Computed values

* BaZn4La in F-43m: BEEF-vdW cell volume V (24 atoms) 575.4 Å³, volume per atom 23.98 Å³
* Sn2Ga2In in #127: r²SCAN cell volume V (10 atoms) 238.4 Å³
* Zr2CBi in P63/mmc: r²SCAN cell volume V 150.6 Å³, number of formula units Z 2
* MgSe in P63/mmc: r²SCAN cell volume V (Z = 2) 97.84 Å³
* Ti2SrPbO6 in #99: GGA-PBE cell volume V (Z = 1) 126.3 Å³
* B1 NaBr: PET-MAD-S 1.6 (machine-learned potential) cell volume V (Z = 4) 210.7 Å³
* RuLa3Mg in #221: PET-MAD-S 1.6 (machine-learned potential) cell volume V (5 atoms) 168.3 Å³
* Fe2KSe2 in #12: r²SCAN+rVV10 cell volume V (10 atoms) 208.8 Å³